First-principles data

Calculations on AlB2-type ZrB2 in P6/mmm with PBEsol yield a cell volume (Z = 1) of 30.24 Å³ and a volume per atom of 10.08 Å³.
Calculations on SnCo3Si in Pmc21, no. 26 with r2SCAN yield a cell volume (40 atoms) of 524.8 Å³.